Simulation summary

compound; space group; functional; theoretical direct gap E_g,dir [eV]
rubidium potassium lithium arsenide RbK4LiAs2; R-3m, No. 166; optB86b-vdW; 0.650